Simulation summary

Compound	Space group	Method	Result
RuCuZnAl	Pmmm, No. 47	DFT (r2SCAN)	elastic constant (C11) 253 GPa; elastic constant (C12) 147 GPa; elastic constant (C13) 146 GPa; elastic constant (C22) 313 GPa; elastic constant (C23) 69.4 GPa; elastic constant (C33) 301 GPa
TlIBr	I4/mmm, No. 139	r2SCAN+rVV10	elastic constant (C11) 22.7 GPa; elastic constant (C12) 14.0 GPa; elastic constant (C13) 3.6 GPa; elastic constant (C33) 53.4 GPa; elastic constant (C44) 0.9 GPa; elastic constant (C66) 14.3 GPa
TiVW	Imma, No. 74	DFT (r2SCAN)	elastic constant (C44) 59.0 GPa; elastic constant (C55) 46.1 GPa; elastic constant (C66) 45.6 GPa
Na₃PaS₄	Cmmm, No. 65	DFT (r2SCAN)	elastic constant (C11) 55.1 GPa; elastic constant (C12) 22.1 GPa; elastic constant (C13) 24.3 GPa; elastic constant (C22) 70.7 GPa; elastic constant (C23) 17.9 GPa; elastic constant (C33) 95.7 GPa